First-principles data

compound & symmetry & system & functional & V(host + one Cu atom) − V(host) [Å3] & M$_{tot}$(host cell + one Cu atom) − M$_{tot}$(host cell) [μB] \\
\hline
orthorhombic In$_{4}$Se$_{5}$S & Imma & Cu$_{\mathrm{i}}$ center & r2SCAN+rVV10 & -5.9 & 0.00 \\